r²SCAN run on CaAgSn2 [No. 63] finished: average volume per atom = 25.1 A^3/atom
r²SCAN run on Cu4AgBi [No. 216] finished: Cu–Cu nearest-neighbor distance = 2.50 angstrom, shortest Cu–Ag bond length = 2.95 angstrom, shortest Cu–Bi bond length = 2.95 angstrom
PET-OMAD-S (machine-learned potential) run on SrIn2CdCl6 [No. 146] (remark: without LO-TO splitting) finished: top zone-centre optical mode = 256 cm⁻¹
r²SCAN run on Ca3Ga3Ge2 [No. 63] finished: absorptive part of the interband relative permittivity at 3 eV = 15, absorptive part of the interband relative permittivity at 5 eV = 6.8
r2SCAN+rVV10 run on Cs3PbIn3Br8 [R-3m] finished: average volume per atom = 42.8 A^3/atom
r2SCAN + spin-orbit coupling run on C6H8BKN4 [Cmc21] finished: r²SCAN energy gap with spin-orbit interaction = 4.92 eV
r²SCAN run on zinc-blende SiGe, defect pair of a F interstitial and B incorporated on the Si sublattice, ordered alloy phase (remark: B_Si–F_i can rearrange into a lower defect; B_Si(-1) can rearrange into a lower defect; F_i can rearrange into a lower defect) finished: Eb for (B_Si–F_i)^{-2} from B_Si^{-1} + F_i^{-1} (positive = bound) = -0.50 eV
PET-MAD-S 1.6 (machine-learned potential) run on chalcopyrite CdGeAs2 finished: average volume per atom = 25.3 A^3/atom